crystal  symmetry  system  functional  remark  result
orthorhombic Ta2PtAl  Immm  -  r²SCAN  -  E_above_hull 86 meV atom⁻¹; cohesive energy per atom 6.85 eV atom⁻¹; DOS(EF) 0.56 per eV per atom; band-structure Sommerfeld coefficient γ_band 5.24 mJ/(mol K²); D_calc 14.99 g cm⁻³; formation energy per atom including spin-orbit coupling -0.552 eV atom⁻¹
hexagonal LiBaP  P6_3/mmc  -  r2SCAN+rVV10  -  50 K vibrational entropy 12.6 J/(mol K); 100 K vibrational entropy 34.2 J/(mol K); 200 K vibrational entropy 70.8 J/(mol K); 298 K vibrational entropy 96.9 J/(mol K); 600 K vibrational entropy 146.4 J/(mol K); 1000 K vibrational entropy 184.2 J/(mol K)
ScZrRhCu  F-43m  +0.75% biaxial strain in the (001) plane  PBEsol+DMFT  -  electronic specific heat coefficient 6.932 mJ/(mol K²)
Heusler Co2FeGe  Fm-3m  -  r2SCAN, harmonic, at constant volume  -  harmonic heat capacity CV at 298 K (r2SCAN) 91.2 J/(mol K)
amorphous SiCN:H (30 at.% Si, 41 at.% C, 9 at.% N and 20 at.% H, mass density 2.098 g cm⁻³)  -  -  r2SCAN+rVV10  a learned potential made the glass  S_vib(300 K) 1.135 k_B per atom; zero-point energy 147 meV atom⁻¹
trigonal Cs3AgHg2F9  P-3m1  -  r²SCAN  -  E_above_hull 16 meV atom⁻¹; cohesive energy per atom 3.06 eV atom⁻¹; DOS(EF) 0.14 per eV per atom; band-structure Sommerfeld coefficient γ_band 5.0 mJ/(mol K²); D_calc 6.41 g cm⁻³; formation energy per atom including spin-orbit coupling -2.143 eV atom⁻¹
Ca3YSb2  Immm  -  r2SCAN+rVV10  -  E_above_hull 53 meV atom⁻¹; cohesive energy per atom 3.77 eV atom⁻¹; DOS(EF) 0.45 per eV per atom; band-structure Sommerfeld coefficient γ_band 6.36 mJ/(mol K²); D_calc 4.08 g cm⁻³; formation energy per atom including spin-orbit coupling -1.002 eV atom⁻¹
Ti3GeC  Pnma  -  r²SCAN  -  E_above_hull 0.0 meV atom⁻¹; cohesive energy per atom 5.97 eV atom⁻¹; DOS(EF) 0.55 per eV per atom; band-structure Sommerfeld coefficient γ_band 6.45 mJ/(mol K²); D_calc 5.50 g cm⁻³
orthorhombic Sr2Cu3Ge  Fmmm  -  r²SCAN  -  E_above_hull 105 meV atom⁻¹; cohesive energy per atom 3.41 eV atom⁻¹; DOS(EF) 0.44 per eV per atom; band-structure Sommerfeld coefficient γ_band 6.30 mJ/(mol K²); D_calc 5.36 g cm⁻³
tetragonal CrPd6Bi  P4/mmm  -  r²SCAN  -  E_above_hull 13 meV atom⁻¹; cohesive energy per atom 3.98 eV atom⁻¹; DOS(EF) 0.77 per eV per atom; band-structure Sommerfeld coefficient γ_band 14.56 mJ/(mol K²); D_calc 11.69 g cm⁻³; formation energy per atom including spin-orbit coupling -0.159 eV atom⁻¹
amorphous Si–Ge–Nb–O (20.6 at.% Si, 8.5 at.% Ge, 3.6 at.% Nb and 67.3 at.% O)  -  -  r2SCAN+rVV10  a learned potential made the glass  S_vib(300 K) 1.95 k_B per atom; zero-point energy 94.2 meV atom⁻¹
monoclinic ordered Ba2Te0.5Se0.5At  P2/m  -  r2SCAN+rVV10  -  E_above_hull 6 meV atom⁻¹; DOS(EF) 0.51 per eV per atom; band-structure Sommerfeld coefficient γ_band 4.84 mJ/(mol K²); D_calc 5.81 g cm⁻³; formation energy per atom including spin-orbit coupling -1.771 eV atom⁻¹